| formula | symmetry | functional | result |
|---|---|---|---|
| PtRhCa | Imma | DFT (r2SCAN) | E above hull 0.0 meV per atom; cohesive energy (E_coh) 5.19 eV atom⁻¹; electronic density of states at the Fermi level N(EF) 0.48 per eV per atom; Sommerfeld parameter γ from the bare DOS at EF 3.42 mJ/(mol K²); D_calc 10.37 g cm⁻³; ΔEf with SOC -0.773 eV atom⁻¹ |
| Al3ZnY2 | R-3m | r2SCAN, harmonic | ratio of upper to lower edge energy of the lowest-energy phonon gap with the r2SCAN meta-GGA (taken as 1 if gapless) 1.11; zero-point energy (ZPE) calculated with r2SCAN 34.7 meV per atom; vib. entropy (298 K, r2SCAN) 182.4 J/(mol K); volumetric heat capacity at 298 K in the harmonic approximation (r2SCAN) 1.939 MJ/(m³·K) |